Simulation summary

Mn (space group R-3m, #166), at 10 GPa by MEAM (force field) → lowest optical phonon at the zone centre (negative if imaginary) 80.87 cm⁻¹
Ni5S8 (space group F-43m, #216) by r2SCAN → states at the Fermi level 0.41 per eV per atom
Mg3Rh5Si6 (space group Pmmn, #59) by r2SCAN → states at the Fermi level per eV per atom of its element (Rh 4d) 0.27, states at the Fermi level per eV per atom of its element (Si 3p) 0.20
ordered Al0.5Ga0.5Te0.25Se0.25S0.5 (space group Cm, #8) by LDA → formation energy -0.6 eV per atom
KNpTe2 (space group R-3m) by r²SCAN+rVV10 → electrons per atom (filled shells, K 3p) 6.0, band centre from the valence band top (filled shells, K 3p) -14.46 eV, electrons per atom (filled shells, Np 6d) 1.9, electrons per atom (filled shells, Np 5f) 4.2, band centre from the valence band top (filled shells, Np 5f) -0.88 eV, electrons per atom (filled shells, Te 5s) 1.7
NiIr2 (space group I4/mmm, #139) by r2SCAN → plasma frequency 7.57 eV, rms Fermi velocity 5.37 ×10⁵ m/s, resistivity times mean free path 4.89 ×10⁻¹⁶ Ω m², lowest plasma frequency 7.28 eV, highest plasma frequency 7.72 eV, resistivity times mean free path along best axis 4.64 ×10⁻¹⁶ Ω m²
W3VS6Se2 (space group P3m1, #156) by rVV10 → bulk modulus 56 GPa
Tl2SrSe2 (space group R-3m) by r²SCAN+rVV10 → energy above hull 9 meV/atom, cohesive energy 3.61 eV/atom, density 6.93 g/cm³, formation energy with spin-orbit coupling -1.159 eV/atom
Tb3Mn3Ga2Si (space group P-62m, #189) by r2SCAN → resistivity times mean free path along worst axis 108 ×10⁻¹⁶ Ω m²
Mo2O4(P2O7) (space group Pnma, #62), Sb substitutional on Mo (Sb_{Mo}), site 4c at -0.0 0.25 0.22, in the growth that favours it most by r²SCAN with HSE06 band edges → formation energy with Fermi level in mid gap 3.17 eV
Ni15PdSb4 (space group P4/mmm, #123) by r2SCAN → magnetisation 0.086 T, spin polarisation at Fermi level -32 %
t-Te, p-type conduction by HSE06+SOC → Seebeck coefficient at 300 K (doping 1e+18 per cm³) 318 μV/K, Seebeck coefficient at 300 K (doping 1e+19 per cm³) 150 μV/K, Seebeck coefficient at 300 K (doping 1e+20 per cm³) 104 μV/K, Seebeck coefficient at 300 K (doping 1e+21 per cm³) 46 μV/K
Sc3CrO6 (space group R-3, #148), at 300 K by r²SCAN+U → frequency below which heat is carried in 100 nm grains (50%) 130 cm-1, frequency below which heat is carried in 100 nm grains (90%) 278 cm-1
CsLiHgTe2 (space group Cmme, #67) by r2SCAN → lattice constant a 6.728 Å, lattice constant b 15.91 Å, lattice constant c 6.932 Å, density 5.333 g/cm³, mean distance to the nearest neighbour 2.963 Å, mean distance from Cs to its 16 nearest neighbours 4.323 Å
Ti2CuGa2 (space group P4/mbm, #127) by r2SCAN → unscreened plasma energy of free electrons 2.49 eV, least unscreened plasma energy over polarisations 2.07 eV, lowest plasmon 16.59 eV, sunlight absorbed by an opaque piece 46 %, daylight through a 10 nm film 22 %, width of hyperbolic range 0.00 eV
cotunnite-type CaH2 (space group Pnma, #62), interstitial H (H_{i}), in the growth that favours it most by r²SCAN with HSE06 band edges → formation energy with Fermi level in mid gap 1.62 eV